{"compound": "trigonal Ti3VC2P2", "space_group": "#156", "method": "r2SCAN meta-GGA", "volume of the unit cell [Å³]": 97.24, "number of formula units Z": 1}